crystal; symmetry; case; method; result
Mg6ZnAl; P-6m2; neutral Zn vacancy, 48-atom cell; r2SCAN meta-GGA; electronic density of states near the Fermi level (within about 0.4 eV) 0.346 states/eV per atom
ScTi2Al4; I4/mmm; W replacing Ti, substituted fraction x = 1/8; DFT (PBEsol); electronic density of states near the Fermi level (within about 0.4 eV) 0.793 states/eV per atom
ZrPd2Ge3; I4/mmm; in the ZrNi2Ge3 lattice; BEEF-vdW; electronic density of states near the Fermi level (within about 0.4 eV) 0.340 states/eV per atom
FeCo2Ga; Fm-3m; Al substituting for Ga, 1 in 8; r2SCAN meta-GGA; "electronic density of states near the Fermi level (within about 0.4 eV) 0.457 states/eV per atom; DOS spin polarization near E_F -20.23 %; net magnetic moment of the simulation cell (spin only) 41.35 Bohr magnetons; maximum spin magnetic moment on a single atom 2.971 Bohr magnetons"
Hf3Ti2Ge3; P63/mcm; Ga replacing Ge, substituted fraction x = 1/12; DFT (PBEsol); electronic density of states near the Fermi level (within about 0.4 eV) 0.555 states/eV per atom
Cs2NbClI5; I4mm; neutral Cl monovacancy, cell size N_atoms = 36; r2SCAN+SOC; electronic density of states near the Fermi level (within about 0.4 eV) 0.786 states/eV per atom
Co3Ga2Ge; Cmmm; magnetic ordering: ferromagnetic; r2SCAN meta-GGA; "electronic density of states near the Fermi level (within about 0.4 eV) 0.365 states/eV per atom; DOS spin polarization near E_F 25.58 %; maximum spin magnetic moment on a single atom 0.733 Bohr magnetons"
Ru3Ni3GeSi5; P4mm; -; HSEsol; electronic density of states near the Fermi level (within about 0.4 eV) 0.280 states/eV per atom
La7Bi3N2; Cmmm; -; BEEF-vdW; electronic density of states near the Fermi level (within about 0.4 eV) 0.911 states/eV per atom
Ba2Pt6GaAs; R-3m; neutral interstitial Ga, cell size N_atoms = 30; r2SCAN meta-GGA; electronic density of states near the Fermi level (within about 0.4 eV) 0.347 states/eV per atom
ordered InAs0.5Sb0.5; P4/nmm; N replacing As, substituted fraction x = 1/8; DFT (PBEsol); electronic density of states near the Fermi level (within about 0.4 eV) 0.377 states/eV per atom
Heusler TiCu2Al; -; Zr replacing Ti, substituted fraction x = 1/8; HSE06 hybrid DFT; electronic density of states near the Fermi level (within about 0.4 eV) 0.325 states/eV per atom